DFT results

| Formula | Space group | Theory | Density of states at the Fermi level [per eV per atom] |
|---|---|---|---|
| tetragonal In₄Mg₃Sc | I4/mmm, #139 | r2SCAN meta-GGA | 0.42 |
| tetragonal InPt₆Mn | P4/mmm, #123 | r2SCAN meta-GGA | 0.79 |